Calculated properties

r2SCAN gives the (001) surface of Al2O2(TeO3) (space group P-1) (remark: with the H2O split) a H₂O adsorption energy of -0.90 eV.

r2SCAN gives Sr4Zn3Al (space group Pmm2) an aluminum electric field gradient (Vzz) of 1.86 ×10²¹ V/m², a (Vxx − Vyy)/Vzz at the Al site of 0.92, an absolute value of the nuclear quadrupole coupling constant of aluminum of 6.60 MHz and a highest NQR transition frequency for Al of 1.77 MHz.

r2SCAN predicts that DyNiC₂ (space group Amm2) has an ωp of 3.25 eV, an rms Fermi velocity ⟨v_F²⟩^(1/2) of 4.28 ×10⁵ m/s, a bulk resistivity × electron mean free path of 20.9 ×10⁻¹⁶ Ω m², a min. plasma freq. of 1.96 eV, a maximum plasma frequency of 4.62 eV and a ρ0λ along the best axis of 10.2 ×10⁻¹⁶ Ω m².

r2SCAN+U shifted to the HSE06 gap predicts that MgMnCm2O6 (space group P21/c) has a refractive index extrapolated to infinite wavelength of 2.22, an optical permittivity ε_opt of 4.94, a n at 589 nm of 2.29, a birefringence in the long-wavelength limit of 0.021, an optical birefringence at 589 nm of 0.024 and an Abbe number Vd of 24.